With r2SCAN+U, we obtain for monoclinic Ca$_3$CoMnO$_6$ (C2/c) a bulk modulus of 135 GPa. With r2SCAN+rVV10, we obtain for trigonal TiP$_2$O$_6$F$_2$ (P$\bar{3}$m1) a bulk modulus of 23 GPa.